First-principles data

Within DFT (r2SCAN), Sc2IrPd (P4/mmm, No. 123) is found to have a field gradient Vzz (Sc) of -0.68 ×10²¹ V/m², a field gradient's asymmetry (Sc) of 0.00, a quadrupole coupling size (Sc) of 3.59 MHz, a highest NQR line (Sc) of 0.770 MHz and a field gradient's asymmetry (Pd) of 0.00.
Within DFT (r2SCAN), Sm3CoGaS7 (P63, No. 173) is found to have a field gradient Vzz (Co) of -9.81 ×10²¹ V/m², a field gradient's asymmetry (Co) of 0.33, a quadrupole coupling size (Co) of 99.6 MHz, a highest NQR line (Co) of 21.1 MHz, a field gradient Vzz (Ga) of -0.27 ×10²¹ V/m² and a field gradient's asymmetry (Ga) of 0.22.
Ni8Pt2Si (C2/m, No. 12) was studied in DFT (r2SCAN), where its field gradient Vzz (Si) equals 0.58 ×10²¹ V/m² and its field gradient's asymmetry (Si) equals 0.86.
Within DFT (r2SCAN), Pb4GaSb3O13 (R3m, No. 160) is found to have a field gradient Vzz (Ga) of 0.119 ×10²¹ V/m², a field gradient's asymmetry (Ga) of 0.00, a quadrupole coupling size (Ga) of 0.493 MHz, a highest NQR line (Ga) of 0.247 MHz, a field gradient Vzz (Sb) of -13.1 ×10²¹ V/m² and a field gradient's asymmetry (Sb) of 0.03.
Cs2NaNbF6 (Fm-3m) was studied in DFT (r2SCAN), where its field gradient Vzz (Cs) equals 1.77 ×10²¹ V/m², its field gradient's asymmetry (Cs) equals 0.00, its quadrupole coupling size (Cs) equals 0.147 MHz, its highest NQR line (Cs) equals 0.031 MHz, its field gradient Vzz (Na) equals -0.24 ×10²¹ V/m² and its field gradient's asymmetry (Na) equals 0.00.
V2Ni9Ga (P4/mmm, No. 123) was studied in DFT (r2SCAN), where its field gradient Vzz (V) equals 1.22 ×10²¹ V/m², its field gradient's asymmetry (V) equals 0.00, its quadrupole coupling size (V) equals 1.54 MHz, its highest NQR line (V) equals 0.330 MHz, its field gradient Vzz (Ga) equals 0.50 ×10²¹ V/m² and its field gradient's asymmetry (Ga) equals 0.00.
Sr2MgPt4Ga3 (P-4m2, No. 115) was studied in DFT (r2SCAN), where its field gradient Vzz (Sr) equals 2.36 ×10²¹ V/m², its field gradient's asymmetry (Sr) equals 0.71, its quadrupole coupling size (Sr) equals 17.4 MHz, its highest NQR line (Sr) equals 2.78 MHz, its field gradient Vzz (Mg) equals 0.38 ×10²¹ V/m² and its field gradient's asymmetry (Mg) equals 0.00.
Within r²SCAN+rVV10, KTl2YBr6 (R3, No. 146) is found to have a field gradient Vzz (K) of 1.09 ×10²¹ V/m², a field gradient's asymmetry (K) of 0.00, a quadrupole coupling size (K) of 1.60 MHz, a highest NQR line (K) of 0.798 MHz, a field gradient Vzz (Y) of 0.50 ×10²¹ V/m² and a field gradient's asymmetry (Y) of 0.00.
Within DFT (r2SCAN), Ra2YBiO6 (Fm-3m, No. 225) is found to have a field gradient Vzz (Ra) of 0.00 ×10²¹ V/m², a field gradient Vzz (Y) of 0.00 ×10²¹ V/m², a field gradient Vzz (Bi) of 0.00 ×10²¹ V/m², a field gradient Vzz (O) of 8.31 ×10²¹ V/m², a field gradient's asymmetry (O) of 0.00 and a quadrupole coupling size (O) of 5.14 MHz.
CaPb4Te5 (I4/mmm, No. 139) was studied in r²SCAN+rVV10, where its field gradient Vzz (Ca) equals -0.26 ×10²¹ V/m², its field gradient's asymmetry (Ca) equals 0.00, its quadrupole coupling size (Ca) equals 0.255 MHz and its highest NQR line (Ca) equals 0.055 MHz.
Within r²SCAN+rVV10, RbAg2VS4 (Ama2) is found to have a field gradient Vzz (Rb) of -2.84 ×10²¹ V/m², a field gradient's asymmetry (Rb) of 0.57, a quadrupole coupling size (Rb) of 9.17 MHz, a highest NQR line (Rb) of 4.82 MHz, a field gradient Vzz (V) of -1.42 ×10²¹ V/m² and a field gradient's asymmetry (V) of 0.66.
EuSbO2Br (Cmcm, No. 63) was studied in DFT (r2SCAN), where its field gradient Vzz (Br) equals 0.55 ×10²¹ V/m², its field gradient's asymmetry (Br) equals 0.14, its quadrupole coupling size (Br) equals 4.11 MHz and its highest NQR line (Br) equals 2.06 MHz.
Within DFT (r2SCAN), Y3Ni2Rh7 (R-3m, No. 166) is found to have a field gradient Vzz (Ni) of 1.64 ×10²¹ V/m², a field gradient's asymmetry (Ni) of 0.00, a quadrupole coupling size (Ni) of 6.42 MHz and a highest NQR line (Ni) of 3.21 MHz.
Ti2NiSb (P21/m, No. 11) was studied in DFT (r2SCAN), where its field gradient Vzz (Ni) equals -4.09 ×10²¹ V/m², its field gradient's asymmetry (Ni) equals 0.70, its quadrupole coupling size (Ni) equals 16.0 MHz, its highest NQR line (Ni) equals 8.65 MHz, its field gradient Vzz (Sb) equals 2.22 ×10²¹ V/m² and its field gradient's asymmetry (Sb) equals 0.94.
Within DFT (r2SCAN), Cs2TlSc3F12 (R-3m, No. 166) is found to have a field gradient Vzz (Sc) of -5.16 ×10²¹ V/m², a field gradient's asymmetry (Sc) of 0.14, a quadrupole coupling size (Sc) of 27.5 MHz and a highest NQR line (Sc) of 5.87 MHz.
Within r²SCAN+rVV10, Ge5Te4S (Imm2) is found to have a field gradient Vzz (S) of 4.36 ×10²¹ V/m², a field gradient's asymmetry (S) of 0.90, a quadrupole coupling size (S) of 7.32 MHz and a highest NQR line (S) of 4.13 MHz.